Simulation summary

## Ir-Zn compound Ir2Zn3 (space group P-3m1)
HSE06 hybrid DFT results
unit cell volume (Z = 1): 78.92 Å³

## BiIn2GaS6 (bismuth indium gallium sulfide) (space group P2_1/m)
r2SCAN+rVV10 results
unit cell volume: 466.0 Å³
number of atoms in the cell: 20

## pyrite-type SiN2
r2SCAN meta-GGA results
unit cell volume: 87.48 Å³
number of atoms in the cell: 12

## Pd-Au-In compound Pd4AuIn (space group C2/m)
r2SCAN meta-GGA results
unit cell volume: 192.4 Å³
number of formula units Z: 2

## wurtzite beryllium telluride (space group P6_3mc)
DFT (PBE) results
unit cell volume (4 atoms): 90.84 Å³

## MnAl2O4 spinel (space group Fd-3m)
DFT-LDA results
unit cell volume: 530.3 Å³
number of atoms in the cell: 56
volume per atom: 9.470 Å³

## Pt2Si (space group P-62m)
MACE-MPA-0 (machine-learned potential) results
unit cell volume: 133.3 Å³
number of formula units Z: 3
volume per atom: 14.81 Å³

## MgZn2P2 (space group P63mc)
r2SCAN meta-GGA results
unit cell volume: 193.9 Å³
number of atoms in the cell: 10